crystal & symmetry & functional & lowest optical phonon at the zone centre (negative if imaginary) [cm⁻¹] & mean linear thermal expansion coefficient at 300 K [10⁻⁶/K] & mean Grüneisen parameter at 300 K & heat capacity at constant pressure at 300 K [J/(mol K)] & entropy at 298.15 K [J/(mol K)] \\
\hline
Heusler Rh2CuSn & Fm-3m & PBEsol & 169.8 & 9.725 & 2.165 & 97.52 & 136.00 \\